Simulation summary

r2SCAN+U+rVV10 gives NiMn<sub>5</sub>O<sub>12</sub> in C2/m a m<sub>h</sub>* (∥ layers) of 3.2 m_e, a m*<sub>DOS</sub>,h of 9.4 m_e, a VB effective density of states at 300 K of 7.3e+20 cm^-3, a ΔE to next VB (same spin) of 0.01 eV and an absolute energy difference between the majority- and minority-spin VBMs of 0.20 eV.

r2SCAN+rVV10 gives Cr<sub>2</sub>S<sub>2</sub>BrCl in Pmm2 a m<sub>h</sub>* (∥ layers) of 0.75 m_e, a m*<sub>DOS</sub>,h of 0.84 m_e, a VB effective density of states at 300 K of 1.9e+19 cm^-3, a ΔE to next VB (same spin) of 0.32 eV and an absolute energy difference between the majority- and minority-spin VBMs of 0.39 eV.